DFT results

Zn3Ga12Al (space group P-1) / r²SCAN / G: 20.6 GPa / Young's modulus: 55.9 GPa / Poisson's ratio: 0.35 / crystal density: 6.29 g/cm3 / inverse volume compressibility: 61.1 GPa / A^U: 2.3
Ta4NbGe3(001) slab (space group I4/mcm), 11.4 Å slab / SevenNet-l3i5 (machine-learned potential) / specific surface energy: 1.65 J m⁻²
MnPtPd2 (space group P4/mmm) / LDA / net magnetic moment μ: 1.01 μ_B/atom
CH6BeBr3P (space group Pc) / r2SCAN+SOC / spin splitting ΔEVB: 19 meV / k-linear spin-splitting coefficient of the valence band: 0.09 eV Å / conduction-band spin splitting: 0.00 meV
hexagonal AlN(11-20)/cubic ZnS(110) / r2SCAN+rVV10 / work of separation (WoS): 1.04 J m⁻² / smallest cross-interface atomic separation: 1.96 Å / interface dipole potential: -0.594 eV
Nb5Se4 (space group I4/m) / HSE06 / volume: 18.6 A^3/atom
TmPdGa (space group Pnma) / r²SCAN (remark: metallic, and in good metals electrons carry most of the heat) / bulk modulus divided by modulus of rigidity: 3.83 / longitudinal sound velocity vL: 3.83 km s⁻¹ / shear sound velocity: 1.69 km s⁻¹ / mean acoustic wave velocity: 1.90 km s⁻¹ / Debye temperature (ΘD): 213 K / κ_min: 0.57 W/mK
wurtzite-stannite copper cadmium germanium sulfide (space group Pmn2_1) / r²SCAN / hull distance: 0.0 meV per atom / energy of cohesion: 3.59 eV/atom / crystal density: 4.62 g/cm3; vs experiment: density 4.595 g/cm³ (wurtz-stannite, 300 K, X-ray)
In5Al3P8 (space group R3m) / PBEsol / c13: 41.47 GPa / c33: 140.0 GPa / c44: 31.64 GPa / Hill-averaged Poisson ratio: 0.288 / Vickers hardness HV from an empirical formula: 5.466 GPa / polycrystalline longitudinal sound velocity: 5.518 km s⁻¹
V4SnGeC2 (space group P-6m2) / r²SCAN / net magnetization: 0.068 T / spin polarization P at the Fermi energy: 21 %
alpha-quartz silicon(IV) oxide (space group P3_221), defect pair of carbon incorporated on the oxygen sublattice and a fluorine interstitial (C(O)–F(i)) / r²SCAN (remark: C_O–F_i(-3) can rearrange into a lower defect; C_O–F_i(-3) may not be converged; C_O–F_i can rearrange into a lower defect) / metastable trap level Et − Ev (2-/3-): 4.89 eV
TiGaAlGe (space group P4/nmm), (111) surface / LDA / work function φ: 4.42 eV